Calculated properties

compound & space group & method & volume of the unit cell (hexagonal axes) [Å³] & number of formula units Z \\
\hline
rhombohedral NiCu$_5$Al$_2$ & No. 166 & WC & 285.4 & 3 \\